Simulation summary

Q: What does r²SCAN+rVV10 shifted to the HSE06 gap give for SbCl2F5 (P-1)?
A: The energy at which direct absorption first reaches 1 per micrometre is 4.32 eV, the theoretical optical absorption onset relative to Eg is 1.36 eV, the energy at which direct absorption first reaches 10 per micrometre is 6.99 eV, the direct absorption coefficient at 589 nm is 0.00 per μm and the theoretical maximum power conversion efficiency of a 0.5 μm thick solar cell from direct absorption is 1.9 %.

Task: estimate the PET-MAD-S 1.6 (machine-learned potential) result for Ba₃SeTe₂ (Immm).
Answer: E_f -2.2 eV per atom

Q: What does r2SCAN give for Al₂SiS (I-42d)?
A: The Fröhlich coupling constant α for electrons is 0.321, the electron-polaron binding energy Eb is 16 meV, the m*_pol (electron) is 0.41 m0, the hole Fröhlich parameter αh is 0.426, the binding energy E_pol of a hole polaron is 21 meV and the hole polaron effective mass is 0.68 m0.

Q: What does r2SCAN give for MoW₂Ta (001) (Immm) (outermost layer TaMo, subsurface 2 W)?
A: The electron work function is 4.7 eV.

Task: estimate the r²SCAN+rVV10 result for VTeI (P2₁/m).
Answer: electron mass 15° off the c-axis 3.4 m0, electron mass parallel to the b-axis 4.3 m0 and electron mass in a direction 15° away from the perpendicular to the b–c plane 5.1 m0

Q: What does r²SCAN+rVV10 with HSE06 band edges give for cubic CaF₂(110) on a monoclinic Lu₂WO₆(101) substrate, fit 3?
A: The ΔEv (CaF₂ relative to Lu₂WO₆) is -2.44 eV and the ΔEc (CaF₂ relative to Lu₂WO₆) is 2.32 eV.

Task: estimate the r2SCAN result for Ir₇Ta (Fm-3m).
Answer: 1D u_rms(Ta) at 0 K 0.026 Å and 1D u_rms(Ir) at 0 K 0.026 Å

Task: estimate the r2SCAN result for CuAg (Pm-3m) (in the PdCu lattice).
Answer: N(E) within ~0.2 eV of EF 0.259 states/eV per atom and average electron speed at the Fermi level 13.61 10⁵ m/s

Task: estimate the r²SCAN+rVV10 result for C11H11Cl4N3OPd (P-1).
Answer: electron band mass 5.10 m0

Task: estimate the r2SCAN result for AuAgPtPd (R3m).
Answer: resistivity–mean free path product along the worst axis 19.2 ×10⁻¹⁶ Ω m²

Task: estimate the r2SCAN result for Cr₄W₃ (I4/mmm).
Answer: magnetization M 0.0 μB per atom

Q: What does r²SCAN with spin–orbit coupling give for Zr3VF15 (R-3c)?
A: The V orbital moment for magnetization along the c axis is -0.029 μB and the local orbital moment on V for spin quantisation along the a axis is -0.041 μB.

Q: What does r2SCAN give for CoYP (P6₃/mmc)?
A: The wavelength of the reflectance dip is 400 nm and the reflectance at the dip minimum is 21 %.

Q: What does mBEEF give for CdCaBaP₂ (Cmc2₁)?
A: The electron band mass is 0.40 m0.

Q: What does rev-vdW-DF2 give for Pt₄TiZrHf₂S₁₆ (C2/m)?
A: The atomic volume is 20 Å^3/atom.

Q: What does r2SCAN give for TaAlO₄ (C2/m)?
A: The electronic part of the relative permittivity (εel) is 3.65, the ε0 − ε∞ is 7.44, the refractive index is 1.91, the optical anisotropy Δn is 0.087, the below-gap reflectance is 0.098 and the electronic polarizability volume is 7.89 Å³ per formula unit.

Task: estimate the r2SCAN result for Rh₂Mn (Pnma).
Answer: occupation n_3d per Mn atom 5.5, occupied Mn 3d band center relative to the Fermi level -3.00 eV, occupation n_4d per Rh atom 8.3 and occupied Rh 4d band center relative to the Fermi level -2.84 eV

Q: What does HSE06 give for RbO₂ (Immm)?
A: The largest unsigned sphere-projected magnetic moment among oxygen sites is 0.32 μB.

Task: estimate the Boltzmann equation in PET-MAD, on a structure that the potential relaxed and DFT didn't result for ZnGeN₂ (I-42d) (temperature: 300).
Answer: off-diagonal share of the lattice thermal conductivity at 300 K in an MLIP-based BTE calculation 0.56 %, proportion of heat-carrying phonon scattering due to 4-phonon interactions at 300 K (Peierls-Boltzmann equation, machine-learning force field) 3.1 %, mean free path above which phonons carry half of the heat at 300 K (Boltzmann transport, machine-learned potential) 308.0 nm, 300 K lattice thermal conductivity (LTC) along a from the Peierls–Boltzmann equation using a machine-learned potential 62.84 W/(m·K), lattice contribution to the thermal conductivity along b at 300 K (Boltzmann transport, ML interatomic potential) 62.84 W/(m·K) and c-axis lattice thermal conductivity at 300 K from the Boltzmann transport equation with a machine-learned potential 67.41 W/(m·K)

Task: estimate the r2SCAN result for Sn₃AlMg₄Sr₂ (P-4m2).
Answer: average QTAIM atomic volume of Sr 22.1 Å³, average QTAIM atomic volume of Mg 8.2 Å³, average QTAIM atomic volume of Al 36.4 Å³ and average QTAIM atomic volume of Sn 52.5 Å³

Q: What does r²SCAN+rVV10 give for CoNbTe5 (Cmcm)?
A: The elastic stiffness constant C11 is 105 GPa, the elastic stiffness constant C12 is 17.3 GPa, the elastic stiffness constant C13 is 28.1 GPa, the elastic stiffness constant C22 is 47.1 GPa, the elastic stiffness constant C23 is 20.0 GPa and the elastic stiffness constant C33 is 139 GPa.

Q: What does r2SCAN give for Pb₃Lu (Pm-3m)?
A: The occupation n_5d per Lu atom is 2.0, the occupied Lu 5d band center relative to the Fermi level is -2.80 eV, the occupation n_4f per Lu atom is 14, the occupied Lu 4f band center relative to the Fermi level is -6.29 eV, the occupation n_6s per Pb atom is 1.7 and the occupied Pb 6s band center relative to the Fermi level is -8.49 eV.

Q: What does r²SCAN+rVV10 give for C₅H₁₂F₅N₂P (Cc)?
A: The conduction-band effective mass at 7° from [101] is 2.5 m0 and the conduction-band effective mass at 23° from [10−1] is 7.7 m0.

Task: estimate the r²SCAN+rVV10 result for C₁₇H₁₄N₂O (P-1).
Answer: occupation n_2p per N atom 3.6 and band center ε_2p − E_VBM of occupied N states -3.82 eV

Task: estimate the r2SCAN result for Pt₂ScSi (Pnma).
Answer: E_f -1.2 eV per atom

Q: What does PBEsol give for NbK₂RbO₄ (I-42m) (remark: without LO-TO splitting)?
A: The highest Γ-point phonon frequency is 800 1/cm.

Q: What does HSE06 give for W₃Nb₂HfMgLi₂O₁₈ (P3)?
A: The magnetization M is 0.0 μB per atom.

Q: What does r²SCAN+rVV10 give for SrBrCl (P2₁/m)?
A: The E_f is -2.6 eV per atom.

Q: What does r²SCAN+rVV10 with HSE06 band edges give for cubic Ge(110) on an orthorhombic BaCu₂Se₂(100) substrate?
A: The ΔEv (Ge relative to BaCu₂Se₂) is 1.11 eV and the ΔEc (Ge relative to BaCu₂Se₂) is 0.0937 eV.

Task: estimate the r2SCAN result for GaZnNi₁₄ (Amm2).
Answer: resistivity–mean free path product along the worst axis 10.9 ×10⁻¹⁶ Ω m² and current spin polarization 49 %

Task: estimate the r2SCAN result for Y3TaPt12 (P4/mmm).
Answer: unscreened Drude ħω_p 3.49 eV, lowest bulk plasmon energy 13.03 eV, solar absorptance at zero transmittance 44 %, visible light transmittance of a 10 nm film 11 %, width of the energy range where the principal components of Re ε differ in sign 0.00 eV and average interband dielectric loss factor ε″ over the 800–2500 nm band 19

Q: What does r2SCAN give for Nb3Te (Pm-3n)?
A: The atomic volume is 18 Å^3/atom.